{"formula": "Ce2BeSiC", "sg": "P2_1/m, no. 11", "xc": "r²SCAN", "average Ce Bader charge [e]": 1.55, "average Be Bader charge [e]": 1.38, "average Si Bader charge [e]": -2.23, "average C Bader charge [e]": -2.25}
{"formula": "(10-10)-oriented V2GeC MAX phase surface", "case": "outermost layer Ge (out of V2Ge), subsurface 2 V (out of V2Ge) and 2 C", "xc": "r²SCAN", "Δz of surface Ge (positive away from the slab center) [Å]": -0.04}